{"compound": "AgNbO(SeO3)2", "space_group": "Cmcm, orthorhombic", "method": "GW (G0W0 from r²SCAN)", "quasiparticle weight at valence top": 0.75, "quasiparticle weight at conduction bottom": 0.77}
{"compound": "monoclinic NiP2", "method": "GW (G0W0 from r²SCAN)", "quasiparticle weight at valence top": 0.67, "quasiparticle weight at conduction bottom": 0.77}
{"compound": "Tl2AlF5", "space_group": "Cmcm", "method": "GW (G0W0 from r²SCAN)", "quasiparticle weight at valence top": 0.82, "quasiparticle weight at conduction bottom": 0.87, "calculated band gap with spin-orbit coupling [eV]": 6.79}